* trigonal Na7S2Cl3 [P3m1]: r2SCAN+rVV10 D_calc 1.83 g/cm^3, cohesive energy per atom 3.14 eV per atom
* rhombohedral Zn2SnGeO6 [R3]: RPBE (remark: doubtful: it includes the strain energy of another functional's geometry) E_form -1.3 eV per atom
* hexagonal Zr2CN [P-6m2]: PBEsol volume 12 Å³ per atom
* tetragonal cadmium zinc sulfide CdZnS2 [P-4m2], -2.4% (001) biaxial strain: SCAN E(ε) − E(0) 5.871 meV per atom, average in-plane stress (σxx + σyy)/2 (tensile > 0) -1.784 GPa
* lambda-tantalum(V) oxide [Pbam]: r2SCAN+rVV10 total (electronic + ionic) dielectric constant 51; vs experiment: Ta2O5 (phase not stated): static permittivity 25 (bulk material)
* monoclinic strontium calcium cadmium antimonide SrCaCd4Sb4 (010) [C2/m], 7.0 Å thick film: AM05 surface electron affinity χ 3.3 eV
* LaAlSn [I41md]: r2SCAN D_calc 5.83 g/cm^3, energy above the convex hull of competing phases -9 meV per atom, cohesive energy per atom 4.28 eV per atom, DOS(EF) 0.14 per eV per atom
* monoclinic sodium iron palladium oxide NaFePd2O6 [P21/m]: r2SCAN+U largest local moment 3.86 μ_B, μ_0M_s 0.00 T, energetic preference for ferromagnetism over the lowest-lying alternative ordering -8.4 meV per magnetic atom
* trigonal Pt3P2S8 [P-3m1]: r2SCAN+D4 E_form -0.4 eV per atom
* cubic tungsten iridium germanide WIrGe2 [Fm-3m]: PBEsol c44 48.41 GPa, free-carrier plasma energy averaged over all directions 5.636 eV, mean ρ0 × λ over crystal directions 9.579 10⁻¹⁶ Ω m², Poisson's ratio (Voigt–Reuss–Hill average) 0.364, polycrystalline longitudinal elastic wave velocity vl 4.648 km s⁻¹, polycrystalline shear wave velocity 2.146 km s⁻¹
* RbGeBr3 [R3m]: r2SCAN+rVV10, averaged at 300 K average effective mass of holes 0.11 mₑ
* rhombohedral cadmium tin sulfide CdSnS2 [R3m], sheet, 2-layer: rev-vdW-DF2 cleavage energy Ecl 0.3 J/m^2